Simulation summary

| compound | symmetry | method | result |
|---|---|---|---|
| Sn$_2$P$_2$Se$_6$ | Pc | r²SCAN+rVV10 | cell volume (20 atoms) 523.8 Å³ |
| Nb$_2$WTe$_4$Se$_2$ | R3m | r²SCAN+rVV10 | unit cell volume (hexagonal axes, 27 atoms) 675.8 Å³ |
| YOs$_2$Al$_2$B | P4/mmm | optB88-vdW | unit-cell volume (6 atoms) 96.52 Å³ |
| (PH4)(PO2F2) | Cmme | r²SCAN+rVV10 | unit cell volume 412.4 Å³; number of atoms in the cell 40 |